Computed values

- rhombohedral BaNi2Rh (R3m): r²SCAN unit cell volume (hexagonal axes) 251.5 Å³, number of atoms in the cell 12
- trigonal CaInP (P3m1): GGA-PBEsol unit cell volume 75.51 Å³, number of atoms in the cell 3